DFT results

compound	symmetry	method	remark	result
Rh2ZnGa	P4/mmm, no. 123	GGA-PBEsol	-	unit cell volume 52.87 Å³; number of atoms in the cell 4
Ru2Pt	I4/mmm, no. 139	r2SCAN+rVV10	-	unit cell volume (6 atoms) 83.88 Å³
BaLuB2O6	R-3, no. 148	SevenNet-0 (machine-learned potential)	-	unit-cell volume (hexagonal axes, 30 atoms) 428.9 Å³
SnSe	P3m1	LDA	-	volume of the unit cell 53.36 Å³; number of formula units Z 1
FePtAuNi	Pmmm, no. 47	PW91	not the ground state	unit-cell volume (4 atoms) 57.66 Å³
Bi5SbWO12	P1, no. 1	r²SCAN	-	unit cell volume 294.9 Å³; number of atoms in the cell 19
ZnAlON	P41, no. 76	r²SCAN	-	unit cell volume 185.3 Å³; number of atoms in the cell 16
SrMgSi4	P6/mmm	GGA-PBEsol	-	volume of the conventional unit cell 114.5 Å³; number of atoms in the cell 6
BaSr3S6	Imm2, no. 44	PET-OMat-S+D3(BJ) (machine-learned potential)	-	volume of the unit cell (20 atoms) 512.8 Å³
Rb2PbSb2	Ibam, no. 72	r²SCAN	-	volume of the conventional unit cell 907.4 Å³; number of atoms in the cell 20
Mg4Pt4ZnIn3	P-43m	SevenNet-l3i5 (machine-learned potential)	-	cell volume 252.2 Å³; number of atoms in the cell 12; volume per atom 21.02 Å³
sigma-Ta2Al	-	MACE-MPA-0 (machine-learned potential)	-	volume of the conventional unit cell (30 atoms) 515.0 Å³